Calculated properties

tetragonal Ag2MgSiS4 (I-42m) by r²SCAN, without spin-orbit coupling, over all directions => effective mass of electrons 0.27 mₑ
monoclinic SnH2F2 (P21) by r²SCAN+rVV10 => effective mass of electrons 0.69 mₑ
triclinic Li3Mn2O5 (P-1) by r²SCAN+U => effective mass of electrons 3.30 mₑ
tetragonal Mg2HgZn2Te5 (I-4m2) by PBEsol => effective mass of electrons 0.09 mₑ
orthorhombic CaAgSb (Pnma) by r²SCAN => effective mass of electrons 0.49 mₑ
tetragonal Ag2MnSiSe4 (I-42m) by r²SCAN+rVV10 => effective mass of electrons 0.25 mₑ
cubic Ba4PbZr3O12 (Im-3m) by r²SCAN => effective mass of electrons 0.39 mₑ
tetragonal RbK2Zn2F7 (I4/mmm) by r²SCAN => effective mass of electrons 0.51 mₑ
Cu4Zn2Si2Se5S3 (P1) by r²SCAN => effective mass of electrons 0.18 mₑ
triclinic Mg5ZnTe2SSe3 (P1) by GLLB-SC => effective mass of electrons 0.23 mₑ
BaSr3H4As4 (Imm2) by rev-vdW-DF2 => effective mass of electrons 0.57 mₑ
monoclinic NaBaUN3 (C2/c) by r²SCAN => effective mass of electrons 3.50 mₑ
tetragonal Ba5Bi2O2 (P4/mmm) by r²SCAN+rVV10 => effective mass of electrons 0.26 mₑ
Cd2Zn2S3Se (R3m) by r²SCAN => effective mass of electrons 0.16 mₑ
monoclinic TlCu3S2 (C2/m) by r²SCAN => effective mass of electrons 0.45 mₑ
tetragonal Ag2MnSnS4 (I-42m) by r²SCAN => effective mass of electrons 0.26 mₑ
tetragonal AsVO4 (I41/amd) by PBEsol => effective mass of electrons 0.76 mₑ
monoclinic Sr2Ga2SiO7 (P21) by r²SCAN => effective mass of electrons 0.43 mₑ
Li6TlNbO6 (R-3m) by r²SCAN => effective mass of electrons 1.10 mₑ
Ga5PAs4 (I-4m2) by r²SCAN => effective mass of electrons 0.07 mₑ
triclinic C10H14N4O3 (P-1) by rVV10 => effective mass of electrons 1.58 mₑ
LiSrLa3MnO8 (Amm2) by r²SCAN+U => effective mass of electrons 5.50 mₑ
CsAgH4N2 (Pm) by rMS-RPBEl => effective mass of electrons 0.51 mₑ
rhombohedral Mg3Y2O6 (R3m) by optPBE-vdW (remark: doubtful) => effective mass of electrons 0.68 mₑ
orthorhombic C2H6O2S (Cmcm) by r²SCAN+rVV10 => effective mass of electrons 0.78 mₑ
tetragonal Cs2TlCaCl5 (P4/mmm) by r²SCAN+rVV10 => effective mass of electrons 0.71 mₑ
tetragonal Rb2CuBrF6 (I4/mmm) by r²SCAN => effective mass of electrons 1.20 mₑ
trigonal PoSbBr (P3m1) by TASK => effective mass of electrons 0.15 mₑ
orthorhombic Ba2SnO4 (Fddd) by SCAN+rVV10 => effective mass of electrons 0.42 mₑ
monoclinic SbSe6IF6 (P2/c) by r²SCAN+rVV10 => effective mass of electrons 1.10 mₑ
orthorhombic NaLiY2Cl8 (Cmmm) by r²SCAN+rVV10 => effective mass of electrons 1.50 mₑ
triclinic C14H15BrClN3O3 (P-1) by r²SCAN+rVV10 => effective mass of electrons 3.20 mₑ